Calculations on the Ni-Pd-Cu-Ga compound NiPdCuGa (I-4m2, no. 119) with DFT (r2SCAN) yield a gallium electric field gradient (V_zz) of -2.07 ×10²¹ V/m², a Ga-site field-gradient asymmetry parameter of 0.00, an abs(C_Q) for Ga of 8.58 MHz and a highest NQR transition frequency for Ga of 4.29 MHz. With DFT (r2SCAN), we obtain for Pt2GaBi (P21/m) a gallium electric field gradient (V_zz) of -6.82 ×10²¹ V/m², a Ga-site field-gradient asymmetry parameter of 0.58, an abs(C_Q) for Ga of 28.2 MHz, a highest NQR transition frequency for Ga of 14.9 MHz and a bismuth electric field gradient (V_zz) of -2.43 ×10²¹ V/m². With DFT (r2SCAN), we obtain for La2RuRh4B4 (Fmmm) a lanthanum electric field gradient (V_zz) of 20.1 ×10²¹ V/m², a La-site field-gradient asymmetry parameter of 0.90, an abs(C_Q) for La of 100 MHz, a highest NQR transition frequency for La of 19.6 MHz, a ruthenium electric field gradient (V_zz) of 7.81 ×10²¹ V/m² and a Ru-site field-gradient asymmetry parameter of 0.97. Calculations on ZrTi2Pd4Sb4 (I-42m) with DFT (r2SCAN) yield a zirconium electric field gradient (V_zz) of -2.05 ×10²¹ V/m², a Zr-site field-gradient asymmetry parameter of 0.00, an abs(C_Q) for Zr of 8.73 MHz, a highest NQR transition frequency for Zr of 2.62 MHz, a titanium electric field gradient (V_zz) of 0.32 ×10²¹ V/m² and a Ti-site field-gradient asymmetry parameter of 0.00. Calculations on the strontium zirconium nitride SrZr3N4 (P63/mmc, no. 194) with DFT (r2SCAN) yield a strontium electric field gradient (V_zz) of -14.8 ×10²¹ V/m², a Sr-site field-gradient asymmetry parameter of 0.00, an abs(C_Q) for Sr of 109 MHz and a highest NQR transition frequency for Sr of 18.1 MHz. With r²SCAN+U, we obtain for MgCoMn3O8 (R-3m) a magnesium electric field gradient (V_zz) of 0.66 ×10²¹ V/m², a Mg-site field-gradient asymmetry parameter of 0.03, an abs(C_Q) for Mg of 3.16 MHz, a highest NQR transition frequency for Mg of 0.947 MHz, a cobalt electric field gradient (V_zz) of 9.83 ×10²¹ V/m² and a Co-site field-gradient asymmetry parameter of 0.82. With DFT (r2SCAN), we obtain for Sc4GeC2S (P-6m2) a germanium electric field gradient (V_zz) of -27.9 ×10²¹ V/m², a Ge-site field-gradient asymmetry parameter of 0.00, an abs(C_Q) for Ge of 132 MHz, a highest NQR transition frequency for Ge of 22.1 MHz, a carbon electric field gradient (V_zz) of 0.37 ×10²¹ V/m² and a C-site field-gradient asymmetry parameter of 0.00. Calculations on the Sr-Au-In-Al compound SrAu4In2Al (R-3m, no. 166) with DFT (r2SCAN) yield a strontium electric field gradient (V_zz) of -0.25 ×10²¹ V/m², a Sr-site field-gradient asymmetry parameter of 0.00, an abs(C_Q) for Sr of 1.88 MHz, a highest NQR transition frequency for Sr of 0.313 MHz, an indium electric field gradient (V_zz) of 6.85 ×10²¹ V/m² and an In-site field-gradient asymmetry parameter of 0.00.